Calculations on EuPd2Pt3 [P6/mmm] with r²SCAN yield a states at the Fermi level of 1.25 per eV per atom. With r²SCAN, we obtain for Co3Pt [I4/mmm] a states at the Fermi level of 0.80 per eV per atom. With r²SCAN, we obtain for Pd2Ag5Au5 [C2/m] a states at the Fermi level of 0.25 per eV per atom. Calculations on YGa [Pm-3m] with r²SCAN yield a states at the Fermi level of 0.38 per eV per atom.